Simulation summary

[r2SCAN] Al4Ni2ZrSc (Amm2): unit cell volume (Z = 2) = 250.7 Å³
[PBE] Hf3MoSi4 (Pm): unit cell volume = 131.5 Å³, number of atoms in the cell = 8, volume per atom = 16.44 Å³
[PBE] orthorhombic Fe2CuS3: unit cell volume = 433.4 Å³, number of formula units Z = 4
[LDA] WC2 (R-3m): unit cell volume (hexagonal axes) = 75.07 Å³, number of formula units Z = 3, volume per atom = 8.341 Å³
[PET-MAD-S 1.6 (machine-learned potential)] magnesium germanium nitride (P3m1): unit cell volume (4 atoms) = 47.82 Å³
[r2SCAN+U+rVV10] WHBr2 (Cmcm): unit cell volume = 376.2 Å³, number of atoms in the cell = 16
[rVV10] CIN (R3m): unit cell volume (hexagonal axes) = 223.4 Å³, number of formula units Z = 3
[PBEsol] zinc-blende SnC (F-43m): unit cell volume (8 atoms) = 128.9 Å³
[SevenNet-0+D3(BJ) (machine-learned potential)] lithium bismuthate (R-3c): unit cell volume (hexagonal axes, 30 atoms) = 370.0 Å³
[rev-vdW-DF2] HfNa2K2Te4 (C222): unit cell volume (Z = 2) = 724.8 Å³
[r2SCAN] Cd4HgTeSSe3 (Pm): unit cell volume (20 atoms) = 589.6 Å³
[SevenNet-0 (machine-learned potential)] CuNiCo (I4mm): unit cell volume = 68.06 Å³, number of formula units Z = 2
[PBEsol] calcium molybdate (I41/amd): unit cell volume (Z = 4) = 353.3 Å³
[r2SCAN] Al2Ir3Co3 (P4/mmm): unit cell volume (8 atoms) = 101.4 Å³
[EAM (force field)] Pt3Au2Cu2 (P-1): unit cell volume = 100.4 Å³, number of formula units Z = 1
[PET-OMat-S (machine-learned potential)] ZnHgSeTe (Amm2): unit cell volume (8 atoms) = 217.1 Å³, volume per atom = 27.14 Å³
[LDA] Al9Nb2Ti (C2/m): unit cell volume = 367.7 Å³, number of formula units Z = 2
[PBEsol] Te11Se (C2): unit cell volume = 746.0 Å³, number of atoms in the cell = 24
[PBE] cubic CsPbCl3 (Pm-3m): unit cell volume (5 atoms) = 189.3 Å³
[r2SCAN] NiCu3Al2 (P-3m1): unit cell volume (6 atoms) = 74.55 Å³
[MACE-MPA-0 (machine-learned potential)] Al3RhNi2 (P3m1): unit cell volume = 80.59 Å³, number of atoms in the cell = 6
[r2SCAN+rVV10] Hg2ZnBr6 (C2/c): unit cell volume = 1115 Å³, number of formula units Z = 4, volume per atom = 30.97 Å³
[PBEsol] Zn4RuLa2 (P4/nmm): unit cell volume = 269.2 Å³, number of formula units Z = 2
[HSE06+D3] β-selenium tetrachloride: unit cell volume (Z = 16) = 2134 Å³
[EAM (force field)] Au8Co (I4/mmm) (remark: not the ground state): unit cell volume (18 atoms) = 293.7 Å³
[PBEsol] RhPdCaGeP (C2): unit cell volume (10 atoms) = 169.1 Å³
[r2SCAN+rVV10] AuKSe (Pmma): unit cell volume (6 atoms) = 184.9 Å³
[HSE06] Lu6Zn4CdSi (Cmmm): unit cell volume (24 atoms) = 523.2 Å³
[r2SCAN+rVV10] Y4Ba3O9 (R-3): unit cell volume (hexagonal axes, 48 atoms) = 811.2 Å³
[optB88-vdW] Pd5TaSi (P4/mmm): unit cell volume (7 atoms) = 109.8 Å³
[HSE06+D3] Rb2LiAlAs2 (Cmce): unit cell volume (Z = 8) = 1173 Å³
[rVV10] MoTaS4 (P-6m2): unit cell volume (Z = 1) = 115.9 Å³